- HfRh2Ga [Immm]: r2SCAN+SOC unit cell volume 122.2 Å³, number of formula units Z 2
- AuAsTe [C2/m]: PET-MAD-S 1.6 (machine-learned potential) unit cell volume 294.2 Å³, number of formula units Z 4
- hydrophilite (CaCl$_{2}$): PET-OMAD-S (machine-learned potential) unit cell volume (Z = 2) 166.0 Å³
- HfCo$_{2}$CaO$_{6}$ [R32, #155]: DFT-PBEsol unit cell volume (hexagonal axes, Z = 3) 286.4 Å³